At the r2SCAN level, TaWV2S8 [P3m1, no. 156] shows a calculated band gap of 0.00 eV. At the HSE06 level, Ca4Al2Si2O11 [R-3c] shows a calculated band gap of 6.58 eV. According to HSE06, the (11-20) surface of KCaBr3 [R-3] (7.6 Å film) has a calculated band gap of 5.48 eV. At the HSE06 level, SiNCl [Pca21] shows a calculated band gap of 6.88 eV. According to HSE06, BaAg2GeTe4 [I222, no. 23] has a calculated band gap of 0.00 eV. According to HSE06 with spin-orbit coupling, Ag3Sn2Ge3P6 [I-43m, no. 217] has a calculated band gap of 0.49 eV. According to HSE06, Cs3Mn2Br2Cl5 [I4/mmm, no. 139] has a calculated band gap of 5.18 eV. At the r2SCAN level, Ti2CuSn [Cmmm, no. 65] shows a calculated band gap of 0.00 eV. At the evGW0@PBEsol level, NaBiHf2O6 [Imm2, no. 44] shows a calculated band gap of 4.34 eV. At the HSE06 level, Cs4TlCl5 [I4, no. 79] (+2.4% uniaxial strain along [100], other dimensions held) shows a calculated band gap of 5.27 eV. At the HSE06 level, LaCoNiAs2 [I-4m2] (-2% uniaxial strain along [001]) shows a calculated band gap of 0.00 eV. At the LDA level, rock-salt silicon monotelluride shows a calculated band gap of 0.00 eV. As measured, SiTe (amorphous) has an optical gap of 1.24 eV (mobility edge to mobility edge transition, pump-probe reflectivity). According to HSE06, YCo [P63/mmc, no. 194] has a calculated band gap of 0.00 eV. According to HSE06, K2Zn3RuF12 [R-3m, no. 166] has a calculated band gap of 2.59 eV. According to r2SCAN, RbZn4(BO3)3 [P2/c, no. 13] has a calculated band gap of 3.44 eV. At the HSE06 level, rock-salt calcium sulfide shows a calculated band gap of 3.41 eV. When CaS (Fm-3m) is measured, the band gap is 4.4 eV (indirect).